First-principles data

formula; symmetry; theory; cell volume V [Å³]; number of formula units Z
Sn2K2Se5S; P1; r2SCAN; 315.5; 1